{"compound": "K2AuH", "space_group": "R-3m", "method": "DFT (PBEsol)", "average volume per atom [Å³/atom]": 27.9}
{"compound": "MgCd6Se6Te", "space_group": "R3m", "method": "r2SCAN meta-GGA", "computed band gap [eV]": 0.99}
{"compound": "MgGa2SnAs4", "space_group": "I-42m", "system": "at 300 K", "method": "r2SCAN+rVV10", "phononic part of the thermal conductivity for heat flow along the crystallographic a axis [W/(m·K)]": 16, "b-axis lattice thermal conductivity [W/(m·K)]": 16, "κ_lat (c axis) [W/(m·K)]": 15}
{"compound": "LiMnBr3", "space_group": "P2_1/m", "method": "r2SCAN+U+rVV10 shifted to the HSE06 gap", "static index of refraction (electronic only)": 1.88, "high-frequency dielectric constant": 3.53, "optical constant n at 589 nm": 1.92, "Δn(λ → ∞)": 0.021, "birefringence (λ = 589 nm)": 0.023, "Abbe no.": 31}
{"compound": "C8H17ClF2N3O2P", "space_group": "P-1", "method": "r2SCAN+rVV10", "energy offset between the first and second valence bands [eV]": 0.00}
{"compound": "Al2SiTe", "space_group": "I-42d", "system": "Te on Al's site, in the growth that favours it most", "method": "r2SCAN+rVV10 with HSE06 band edges", "formation energy for EF in the middle of the band gap [eV]": 2.41}
{"compound": "CsHg2AlSe4", "space_group": "P3121", "system": "temperature: 300", "method": "HSE06 hybrid DFT", "lattice thermal conductivity along the most conductive direction at 300 K from the Boltzmann transport equation with HSE06 [W/(m·K)]": 0.47, "average lattice thermal conductivity without isotope scattering at 300 K from the Boltzmann transport equation using HSE06 [W/(m·K)]": 0.36, "HSE06-BTE ratio of four-phonon to total scattering for heat-conducting modes at T = 300 K [%]": 20.0, "thermal-conductivity-weighted median phonon mean free path at 300 K from HSE06 BTE calculations [nm]": 5.5, "κ_lat (a axis, 300 K, HSE06 BTE) [W/(m·K)]": 0.47, "lattice thermal conductivity along the b axis at 300 K from the Boltzmann transport equation with HSE06 [W/(m·K)]": 0.47}
{"compound": "Ca2NiRhO6", "space_group": "C2/m", "method": "r2SCAN+U", "largest sphere-integrated spin magnetisation [μ_B]": 1.60}
{"compound": "Ba3(VO)2(PO4)4", "space_group": "P-1", "system": "at 300 K", "method": "r2SCAN meta-GGA", "lattice heat conductivity [W/(m·K)]": 1.1, "lattice thermal conductivity without isotope scattering [W/(m·K)]": 1.1, "lattice thermal conductivity κL for 100 nm grains [W/(m·K)]": 1.0, "phononic thermal diffusivity [mm²/s]": 0.54, "heat capacity at constant volume (Cv) [MJ/(m³ K)]": 1.99, "specific-heat-weighted anharmonic phonon linewidth in percent of frequency": 4.5}
{"compound": "Sc3VO6", "space_group": "R-3", "method": "r2SCAN+U", "pressure derivative of the highest mode frequency [cm-1/GPa]": 4.7, "−d ln ω_max/d ln V": 1.27, "lowest mode Grüneisen constant from 50 cm-1 upwards": -0.4, "bulk modulus B [GPa]": 188}
{"compound": "HfCr4Al3", "space_group": "P4/mmm", "method": "PBEsol+DMFT", "max. long-lived d moment (PM state) [μ_B]": 2.792, "maximum short-time (τ = 0) d-shell moment [μ_B]": 3.211}
{"compound": "La2MgMnO6", "space_group": "R-3", "method": "r2SCAN+U", "Mg quadrupolar coupling constant CQ (absolute value) [MHz]": 1.35, "maximum magnesium nuclear quadrupole resonance (NQR) frequency [MHz]": 0.406, "manganese electric field gradient (Vzz) [×10²¹ V/m²]": 0.29, "Mn quadrupolar asymmetry parameter ηQ": 0.06, "Mn quadrupolar coupling constant CQ (absolute value) [MHz]": 2.32, "maximum manganese nuclear quadrupole resonance (NQR) frequency [MHz]": 0.697}
{"compound": "SrIn2Te2Se2", "space_group": "Cccm", "method": "r2SCAN+rVV10 and r2SCAN", "wavenumber of the most intense infrared band [cm-1]": 181, "integrated intensity of the strongest infrared absorption band [km/mol]": 308, "ΣI_IR [km/mol]": 1253, "wavenumber of the highest-lying longitudinal polar phonon [cm-1]": 223}
{"compound": "ZrPtSi", "space_group": "P-62m", "system": "(10-10)-oriented surface, slab thickness = 9.5 Å", "method": "HSE06 hybrid DFT", "computed band gap [eV]": 0.00}
{"compound": "Ti4Co", "space_group": "I4/m", "system": "(100)-oriented surface, slab thickness = 3.5 Å", "method": "DFT (PBEsol)", "work function [eV]": 3.77}
{"compound": "Ti6CuGa5", "space_group": "Cmmm", "method": "r2SCAN meta-GGA", "average volume per atom [Å³/atom]": 15.3}